Calculated properties

Formula; Space group; Functional; Remark; Result
SrCaTi2O6; I-42m; DFT (PBEsol); -; "volume of the unit cell 228.0 Å³; number of formula units Z 2"
FeCsF4; P4/mmm, tetragonal; r2SCANh; -; "unit-cell volume 100.5 Å³; number of atoms in the cell 6"
VMoS3Se; Cm, monoclinic; r2SCAN+D3(BJ); -; "unit cell volume (24 atoms) 435.0 Å³; volume per atom 18.13 Å³"
BiAgRb2Br6; Fm-3m, cubic; r2SCAN+rVV10; -; "volume of the unit cell 1399 Å³; number of atoms in the cell 40"
MoTiTe4; Pmn21, orthorhombic; r2SCAN+D3(BJ); -; "unit-cell volume 306.6 Å³; number of formula units Z 2"
Na2HgTe2; I4/mmm; PBEsol+D3(BJ); -; "unit cell volume 330.5 Å³; number of formula units Z 2"
InNi4Y; F-43m, cubic; DFT (PBEsol); -; unit cell volume (24 atoms) 335.6 Å³
KTA (KTiO5As); -; HSE06+D3; -; "unit cell volume 904.3 Å³; number of atoms in the cell 64"
ε-TiO; -; GFN1-xTB (tight binding); -; "cell volume V 60.58 Å³; number of atoms in the cell 6; volume per atom 10.10 Å³"
AuAgH2F8; C2/m, monoclinic; r2SCAN+rVV10; -; unit cell volume (Z = 2) 295.0 Å³
SnWO5; Amm2; DFT (PBEsol); -; "unit cell volume 196.6 Å³; number of formula units Z 2"
C16H12Cl3NO3; P-1, triclinic; r2SCAN+rVV10; -; unit cell volume (Z = 2) 804.3 Å³
Al3GaN3P; Cm, monoclinic; r2SCAN+SOC; -; unit cell volume (16 atoms) 205.7 Å³
In7Ag16SbB8S32; I-4, tetragonal; HSE06 hybrid DFT; -; "unit-cell volume 2620 Å³; number of atoms in the cell 128"
CsCl-type CoSi; -; SevenNet-l3i5 (machine-learned potential); -; "cell volume V (Z = 1) 21.56 Å³; volume per atom 10.78 Å³"
TaScO4; C2/c, monoclinic; r2SCAN meta-GGA; -; unit-cell volume (Z = 4) 264.0 Å³
Cd2CoC10N4O8H14Cl4; P-1, triclinic; DFT (PBEsol); doubtful; "cell volume 517.7 Å³; number of atoms in the cell 43; volume per atom 12.04 Å³"
NaK3TeSO8; P3m1, trigonal; MACE-MPA-0 (machine-learned potential); -; volume of the conventional unit cell (Z = 1) 241.7 Å³
GaAgSe2O8; C2/m, monoclinic; r2SCAN meta-GGA; -; cell volume (24 atoms) 319.7 Å³
SnCdS2; P4mm, tetragonal; rev-vdW-DF2; -; "conventional cell volume 97.83 Å³; number of atoms in the cell 4"
NbHfC2; P4/mmm, tetragonal; DFT (PBE); -; cell volume (4 atoms) 47.49 Å³
Sn3SSe5; P3m1; SevenNet-0+D3(BJ) (machine-learned potential); -; "unit cell volume 218.9 Å³; number of formula units Z 1"
Ta3N2; P63/mmc, hexagonal; r2SCAN meta-GGA; -; cell volume (Z = 2) 124.2 Å³
V3AgS6; P-1, triclinic; r2SCAN meta-GGA; -; "unit cell volume 197.2 Å³; number of atoms in the cell 10; volume per atom 19.72 Å³"